Simulation summary

Ag₅Rh₂F₁₂ [C2/m, #12]; hybrid DFT (HSE06); calculated least direct gap 1.93 eV
zircon-type ScVO₄ [I4₁/amd, #141], oxygen-site chlorine; hybrid DFT (HSE06) (remark: further charges may be stable); transition level above valence band (+1/0) 2.83 eV; transition level below conduction band (+1/0) 1.42 eV
BiInTe2 [R3m], holes; r2SCAN with spin–orbit coupling (remark: The undoped crystal's own electrons and holes change the coefficient by 10 μV/K or more up to 10²⁰ per cm³ at 300 K, up to 10²⁰ at 600 K and up to 10²⁰ at 900 K, and the second set's often at heavier doping and lower temperature too. Those values hang on the overlap, and on giving electrons and holes the same relaxation time. r2SCAN can close a real gap. HSE06 gives these bands no gap); Seebeck coefficient at 900 K (doping 1e+18 per cm³) 13 μV/K; Seebeck coefficient at 900 K (doping 1e+19 per cm³) 19 μV/K; Seebeck coefficient at 900 K (doping 1e+20 per cm³) 66 μV/K; Seebeck coefficient at 900 K (doping 1e+21 per cm³) 93 μV/K
stannite-type CuZn₂GaSe₄, gallium-site magnesium, at the chemical potential limit most favorable to the defect; r2SCAN with HSE06 band edges; formation energy with Fermi level at valence band top (charge 0) 1.05 eV; formation energy with Fermi level at valence band top (charge -1) 1.11 eV
BL TiS₂; r2SCAN+rVV10; normal stiffness 70.7 GPa/nm; shear stiffness 22.5 GPa/nm; gap between the layers' outermost nuclei 2.95 Å
TiSe₃ [P2₁/m, #11], T = 600 K; r2SCAN+rVV10; cubic forces at classical thermal displacements percent of harmonic 26; four phonon percent of heat carrying phonons scattering 20; tunnelling percent of conductivity 10
SrPd₇Sb₂P₂ [C2/m, #12]; DFT (r2SCAN); unscreened plasma energy of free electrons 4.32 eV; least unscreened plasma energy over polarisations 3.26 eV; lowest plasmon 13.30 eV; plasmonic quality −ε1/ε2 at 633 nm 0.37; sunlight absorbed by an opaque piece 41 %; daylight through a 10 nm film 36 %
Mn₂IrSi [F-43m, #216]; DFT (r2SCAN); electrons per atom (filled shells, Mn 3d) 5.7; band centre from the Fermi level (filled shells, Mn 3d) -3.08 eV; electrons per atom (filled shells, Ir 5d) 8.2; band centre from the Fermi level (filled shells, Ir 5d) -3.78 eV; electrons per atom (filled shells, Si 3p) 3.2; band centre from the Fermi level (filled shells, Si 3p) -4.86 eV
Ca2OTe [P4/nmm]; DFT (r2SCAN); electron mass (in the ab plane) 0.27 m_e; electron mass (along c) 1.4 m_e
Bi₂PtO₄ [P4/ncc, #130]; DFT (r2SCAN); quadrupole coupling size (O) 4.36 MHz; highest NQR line (O) 1.26 MHz
Gd6Co2Ga [Immm]; DFT (r2SCAN); energy of formation -0.19 eV per atom
WMoTe₂Se₂ [P-6m2, #187], molybdenum-site vacancy, at the chemical potential limit most favorable to the defect; r2SCAN+rVV10 with HSE06 band edges; formation energy with Fermi level at valence band top (charge +2) 3.17 eV; formation energy with Fermi level at valence band top (charge +1) 2.85 eV; formation energy with Fermi level at valence band top (charge 0) 2.53 eV; formation energy with Fermi level at valence band top (charge -2) 4.84 eV
Co₂AlSi₂(01-11)/tetragonal barium titanate (100) junction; r2SCAN+rVV10 (remark: this method failed a lab check: work of separation); work of separation 1.60 J/m²
Mg₂TiSnO₆ [R3, #146]; DFT (r2SCAN); vibrational free energy (50 K) 73 meV/atom; vibrational free energy (100 K) 72 meV/atom; vibrational free energy (200 K) 66 meV/atom; vibrational free energy (298 K) 53 meV/atom; vibrational free energy (600 K) -20 meV/atom; vibrational free energy (1000 K) -172 meV/atom
Cd₄SeSPo₂ [Ama2, #40]; DFT (r2SCAN); energy of formation -0.54 eV per atom
tetragonal BaTiO3 [P4mm], -2.4% biaxial strain in the (110) plane, other dimensions held; SOGGA; lowest optical phonon at the zone centre (negative if imaginary) 48.28 cm⁻¹; mean electronic relative permittivity 6.698; long-wavelength refractive index (mean over directions) 2.588 [lab value: unstrained BaTiO3 (P4mm): electronic permittivity 5.76 (approximate, square of visible refractive index 2.4); unstrained BaTiO3 (perovskite, P4mm): refractive index 2.4]
K5Nb(CN)8 [I-4]; DFT (r2SCAN); nearest neighbours (C–N) 1.17 Å; nearest neighbours (Nb–C) 2.23 Å; nearest neighbours (K–N) 2.82 Å
Sc₂AlSi₂ [Immm, #71]; DFT (r2SCAN); calculated band gap 0.00 eV
CsCoCl₃·2H₂O [Pcca, #54], (001) face, terminated by 2 H, with 2 Cl beneath; r2SCAN+U; tensile surface stress averaged over directions 0.2 N/m
Mn2MoSe4 [P1]; DFT (r2SCAN); mean Bader charge (Mn) 0.97 e; mean Bader charge (Mo) 0.89 e; mean Bader charge (Se) -0.71 e
BaAgInGe₂ [I-4m2, #119]; DFT (r2SCAN); mean Bader charge (Ba) 1.26 e; mean Bader charge (Ag) -0.26 e; mean Bader charge (In) 0.23 e; mean Bader charge (Ge) -0.62 e
HgZn₅STe₃Se₂ [Pm, #6]; DFT (r2SCAN); mean electron mass 0.10 electron masses
Sc2CoZn [P4/mmm]; DFT (r2SCAN); states at the Fermi level 0.51 per eV per atom
Ca₂Rh₂As [C2/c, #15]; DFT (r2SCAN); energy of formation -0.81 eV per atom